Simulation summary

Compound  Method  Formation energy [eV/atom]
stranskiite (CuZn$_2$(AsO$_4$)$_2$)  PBE  -1.2